[r2SCAN] ZrCoIrSn (F-43m): onset of interband transitions = 1.18 eV, solar energy absorption of an opaque layer = 50 %, T_vis of a 10 nm film = 18 %, mean ε2 over 800–2500 nm (interband only, no Drude term) = 2.0